Computed values

## Tl2GeF6 in P-3m1
derived from a calculation of effective masses (r2SCAN on HSE06's structure, without spin-orbit coupling) results
average effective mass m* of the heavier carrier relative to that of the lighter carrier, calculated with r²SCAN: 3.66